DFT results

Formula  Space group  Case  Method  Remark  Work function [eV]  measured
Fe3Co4Si  I4/mmm  (114) surface, ending in Fe3Co4Si over Fe3Co4Si  r2SCAN  -  4.8  -
zircon-type CrTbO<sub>4</sub>  -  (110) facet, terminated by 2 O, with TbCr, pattern: 1 of 2 that end so beneath  r2SCAN  -  5.0  -
Nb2Cr2C3  C2/m  (31-1) surface, no spin  PBEsol  -  4.1  -
AuCo<sub>2</sub>Ge<sub>4</sub>  R-3m  (0001) facet, Ge-terminated, with Co beneath  r2SCAN  -  4.6  -
ordered MoS<sub>0.5</sub>Se<sub>1.5</sub>  -  As<sub>Se</sub> defect (site 2 of 3) in a sheet, 1-in-18 replacement  r2SCAN  doubtful  5.9  -
Ti7Sn4  R-3m  (10-11) surface, 9.5 Å film  PBEsol  -  3.8  -
PdSmGe  Pnma  (101) facet  r2SCAN  -  3.0  -
LaNi2In  Pmma  (101) surface, ending in La over Ni  r2SCAN  -  2.6  -
hcp Hf  P63/mmc  (20-21) surface  r2SCAN  -  3.8  Hf (P63/mmc): work function = 3.6 eV (thermionic)
NiHf<sub>4</sub>P  P4/mcc  (100) facet, terminated by half a plane of P, with Hf beneath  r2SCAN  -  4.0  -
Co<sub>2</sub>ZrSi<sub>2</sub>  I4/mmm  (001) facet, Zr-terminated, with Si beneath  r2SCAN  -  2.9  -
SrCa3Al8  R3m  (10-11) surface, ending in Sr over 3 Al  r2SCAN  -  2.9  -
Zn<sub>2</sub>CuTi<sub>3</sub>  P4/mmm  (110) facet, 5.9 Å slab  HSE03  -  3.8  -
Ti<sub>5</sub>Te<sub>4</sub>  I4/m  (100) facet, Te-terminated, with Ti beneath  r2SCAN  -  4.0  -
FeNi2Rh  P4/mmm  (100) surface, ending in NiRh over FeNi  r2SCAN  -  4.7  -
SnPt<sub>4</sub>Sc<sub>5</sub>  P4/mmm  (110) facet, 9.2 Å slab  MGGAC  -  3.8  -
SnRh  P6/mmm  (11-21) facet  r2SCAN  -  4.5  -
L12 Rh<sub>3</sub>Nb  -  (111) facet  r2SCAN  -  5.0  -
TiNbIr2  P4/mmm  (001) surface, ending in Ir over Ti  r2SCAN  -  4.7  -
AuCu3-type In<sub>3</sub>Y  -  (110) facet, terminated by half a plane of In, with YIn beneath  r2SCAN  -  3.9  -
PtPd<sub>2</sub>Co  P4mm  (100) facet, PdPt-terminated, with CoPd beneath  r2SCAN  -  4.7  -
CoMnGe  Pnma  (210) facet  r2SCAN  -  4.6  -
La3Ag2In4  C2/m  (20-1) surface, ending in Ag over LaIn  r2SCAN  -  3.5  -
PdCa<sub>2</sub>Ge<sub>3</sub>  P6/mmm  (20-21) facet, PdGe<sub>3</sub>-terminated, with 4 Ca beneath  r2SCAN  -  3.8  -